[r²SCAN+rVV10] Sb2S3 (diantimony trisulfide) [#11], (011) surface plane, top layer S, then S and S: calculated electronic band gap of the surface = 1.07 eV
[r²SCAN+rVV10] BiIn2Te4 [#126], (101) surface plane, top layer a half layer of Te, then a half layer of In, a half layer of Te and Te: calculated electronic band gap of the surface = 1.21 eV
[r²SCAN+U] CuNiO2 [C2/m], (100) surface, ending in O over CuNi: calculated electronic band gap of the surface = 0.89 eV
[r²SCAN+rVV10] GeSe2 (germanium(IV) selenide) [#43], (100) surface plane, top layer a half layer of Ge, then Se: calculated electronic band gap of the surface = 1.29 eV